compound	symmetry	case	experiment	theory	remark	result
TiO₂	C2/m, monoclinic	-	TiO2 (rutile, P42/mnm): static permittivity = 96	r²SCAN	-	static dielectric constant 53.2
LaTa₇O₁₉	P6̄c2, hexagonal	-	-	r²SCAN	-	field gradient Vzz (La) -2.11 ×10²¹ V/m²; field gradient's asymmetry (La) 0.00; quadrupole coupling size (La) 10.5 MHz; highest NQR line (La) 2.25 MHz
CoMnS₃	P2₁/m, monoclinic	(010) surface, 11.4 Å thick film	-	LDA	doubtful	density of states within about 0.2 eV of the Fermi level 0.719 states/eV per atom; spin polarisation near the Fermi level -7.56 %; largest spin moment on one atom 2.218 μB
Sr₆In₅Sn	Cmmm, orthorhombic	-	-	r²SCAN	-	unscreened plasma energy of free electrons 4.24 eV; lowest plasmon 10.37 eV; plasmonic quality −ε1/ε2 at 633 nm 0.84; sunlight absorbed by an opaque piece 34 %; daylight through a 10 nm film 39 %; width of hyperbolic range 0.00 eV
Ag2CuSiTe4	I-42m	-	-	r²SCAN	-	lowest optical phonon at the zone centre (negative if imaginary) 46.76 cm⁻¹
Mn₅SiP₂	Immm, orthorhombic	-	-	r²SCAN	-	reflectance (450 nm) 46 %; reflectance (550 nm) 48 %; reflectance (633 nm) 53 %; reflectance (650 nm) 53 %
Rh3PdPt2O6	C2/m	-	-	MACE-MPA-0 (machine-learned potential)	-	shear modulus (Hill average) 38.40 GPa; Young's modulus (Hill average) 106.0 GPa; highest zone-centre vibration of the computed cell 529.3 cm⁻¹; energy of mixing from RhPdO2 and RhPtO2 in the R-3m structure 16.90 meV/atom; Poisson's ratio (Hill average) 0.380; longitudinal speed of sound in a polycrystal 4.450 km/s
CuAlSnSe4	Imma	-	-	PET-OMat-S (machine-learned potential)	-	bulk modulus 62 GPa
orthorhombic SiP₂	Pbam, orthorhombic	calculated at 600 K	-	r2SCAN+rVV10	-	median speed (heat carriers along the worst direction) 1.3 km/s; median lifetime (heat carriers along the worst direction) 22 ps
rock salt PbTe	Fm3̄m, cubic	-	smallest direct gap = 0.32 eV (rocksalt, 300 K, direct), band gap = 0.3 eV (approximate), density = 8.219 g/cm³ (NaCl-type)	HSE	-	calculated least direct gap 1.19 eV; calculated band gap with spin-orbit coupling 0.23 eV; density 8.01 g/cm³; energy above competing phases -272 meV/atom
Ba2CeMoO6	I4/m	-	-	r2SCAN+U	-	energy above hull 8 meV/atom; density 6.54 g/cm³
MoTe₃	P2₁/c, monoclinic	-	-	HSE	-	calculated least direct gap 0.48 eV
Zr	P6₃/mmc, hexagonal	-	-	r²SCAN	-	absorption of a small sphere in water (400 to 700 nm) 15 μm²/μm³; absorption of a small sphere in water (700 to 1350 nm) 4.8 μm²/μm³
In₃GaO₆	Ia3̄, cubic	(111) surface, 3 O termination above 3 O and 6 O, from the bulk band edges	-	r²SCAN	-	surface electron affinity 5.06 eV
Tl₂ReCl₂F₄	C2/m, monoclinic	-	-	r2SCAN+rVV10	-	distance to the next valence band of its spin 0.23 eV
amorphous Ta₀.₆P₀.₄O₂.₅–Si interface	-	-	-	r²SCAN	a learned potential made the glass; this method failed its lab check	insulator density 4.728 g/cm³; insulator's optical permittivity 3.020